formula, symmetry, functional, volume of the conventional unit cell (hexagonal axes) [Å³], number of formula units Z, volume per atom [Å³]
BaBe2MnCl8, R-3, r2SCAN+U, 803.2, 3, 22.31